First-principles data

YGaN$_2$ (P$\bar{4}$m2, tetragonal), -0.75% biaxial strain parallel to (110)
functional: PET-MAD-S 1.6 (machine-learned potential)
energy relative to the unstrained cell: 0.657 meV/atom
mean in-plane stress, positive in tension: -1.019 GPa

rock salt BaS (Fm$\bar{3}$m, cubic), +2.4% biaxial strain parallel to (001)
functional: PBEsol
remark: doubtful
energy relative to the unstrained cell: 11.40 meV/atom

SrGaSnH (P3m1, trigonal), -0.8% biaxial strain parallel to (0001)
functional: PBE
energy relative to the unstrained cell: 1.159 meV/atom
mean in-plane stress, positive in tension: -0.979 GPa

Ga$_3$NP$_2$ (I$\bar{4}$m2, tetragonal), -0.75% biaxial strain parallel to (001)
functional: PET-OMat-S (machine-learned potential)
energy relative to the unstrained cell: 1.011 meV/atom
mean in-plane stress, positive in tension: -1.221 GPa

AlAs, uniaxial strain ∥ [110]: -2.4%
functional: GFN1-xTB (tight binding)
energy relative to the unstrained cell: 3.253 meV/atom
uniaxial stress, positive in tension: -2.035 GPa

ScAuGe (P6$_3$mc, hexagonal), -1.5% biaxial strain parallel to (0001)
functional: PBEsol
energy relative to the unstrained cell: 7.270 meV/atom
mean in-plane stress, positive in tension: -4.358 GPa

cubic BAs (F$\bar{4}$3m, cubic), (001) biaxial strain, ε$_∥$ = +3%, ε$_⊥$ = 0
functional: PET-OMat-S (machine-learned potential)
energy relative to the unstrained cell: 23.11 meV/atom
mean in-plane stress, positive in tension: 8.328 GPa

ZnSe, (111) biaxial strain, ε$_∥$ = +2%, ε$_⊥$ = 0
functional: PBE
energy relative to the unstrained cell: 7.954 meV/atom
mean in-plane stress, positive in tension: 2.550 GPa

α-Sn (Fd-3m), +3% biaxial strain in the (001) plane, other dimensions held
functional: GFN1-xTB (tight binding)
energy relative to the unstrained cell: 22.98 meV/atom
mean in-plane stress, positive in tension: 3.359 GPa

TiSiC$_2$ (R3m, rhombohedral), +2% biaxial strain parallel to (0001)
functional: r²SCAN
energy relative to the unstrained cell: 11.38 meV/atom
mean in-plane stress, positive in tension: 7.675 GPa

InAlN2 (P3m1), +1.6% biaxial strain in the (0001) plane, other dimensions held
functional: SevenNet-l3i5 (machine-learned potential)
energy relative to the unstrained cell: 7.409 meV/atom
mean in-plane stress, positive in tension: 5.427 GPa

GaAlSb$_2$ (P$\bar{4}$m2, tetragonal), (001) biaxial strain, ε$_∥$ = +2.25%, ε$_⊥$ = 0
functional: PET-OMat-S+D3(BJ) (machine-learned potential)
energy relative to the unstrained cell: 10.22 meV/atom
mean in-plane stress, positive in tension: 2.412 GPa